First-principles data

Formula, Symmetry, Method, Remark, Result
tetragonal FeLiBr₄, #82, r2SCAN0, -, unit-cell volume (Z = 2) 383.0 Å³
orthorhombic NiIr₂, #71, BEEF-vdW, -, conventional cell volume (6 atoms) 80.98 Å³
Bi2Te3, R-3m, PET-OMAD-S+D3(BJ) (machine-learned potential), -, volume of the conventional unit cell (hexagonal axes) 473.2 Å³; number of atoms in the cell 15
hexagonal Al₃PtTiTa, #186, EAM (force field), doubtful: it relaxed to a cell whose proportions differ from the given one's by over 8%, cell volume V 200.2 Å³; number of formula units Z 2
triclinic ZrHf₂S₅Te, #1, rev-vdW-DF2, -, unit cell volume (Z = 1) 215.8 Å³
tetragonal Ir₂HfSi₂, #129, r²SCAN, -, unit cell volume (Z = 2) 155.8 Å³
orthorhombic NiLaSi₂, #63, PBE, -, volume of the unit cell 289.6 Å³; number of formula units Z 4
CuIn3Se5, P1, HSE06, -, cell volume 249.0 Å³; number of formula units Z 1
La2InO2, I4/mmm, r²SCAN, -, cell volume V (10 atoms) 237.8 Å³
rhombohedral Pd₄Zr₃, #148, r2SCAN+rVV10, -, volume of the conventional unit cell (hexagonal axes) 750.1 Å³; number of atoms in the cell 42; volume per atom 17.86 Å³
orthorhombic ordered Sn₀.₁₂₅Ge₀.₈₇₅, #25, PBE, -, volume of the unit cell 202.8 Å³; number of atoms in the cell 8
triclinic Ti₂K₂F₉, #1, r2SCAN+U, -, conventional cell volume 205.9 Å³; number of formula units Z 1
monoclinic PbSnSi₄C₂Ge₄, #8, r²SCAN, -, conventional cell volume 478.1 Å³; number of formula units Z 2
tetragonal Pt₂K₂B, #108, r²SCAN, -, unit-cell volume (Z = 4) 608.0 Å³
tetragonal AlPt₆Ta, #123, r²SCAN, -, unit cell volume (Z = 1) 121.8 Å³
monoclinic ordered BaPdSi₁.₅Ge₁.₅, #5, HISS, -, unit cell volume (20 atoms) 409.1 Å³
ZnGePAs, R3m, PBE, -, "unit-cell volume (hexagonal axes, Z = 3) 267.0 Å³"
tetragonal CuUP₂, #129, PBEsol, -, unit cell volume 127.3 Å³; number of formula units Z 2; volume per atom 15.91 Å³
orthorhombic Mo₃WTe₈, #25, r2SCAN+rVV10, -, unit cell volume 309.6 Å³; number of formula units Z 1
SrSi2, P-3m1, PET-OMat-S (machine-learned potential), -, unit cell volume (Z = 1) 70.76 Å³; volume per atom 23.59 Å³
tetragonal MnSO₄, #121, r2SCAN+U, -, unit-cell volume 133.7 Å³; number of formula units Z 2
monoclinic RhRbF₄, #15, r²SCAN, -, conventional cell volume 360.5 Å³; number of formula units Z 4
La3Pd4Ga7, C2/m, r2SCAN+rVV10, -, unit cell volume (28 atoms) 543.2 Å³; volume per atom 19.40 Å³
orthorhombic AgVO₈I₂, #56, PBE+D3, -, volume of the unit cell 2686 Å³; number of atoms in the cell 192; volume per atom 13.99 Å³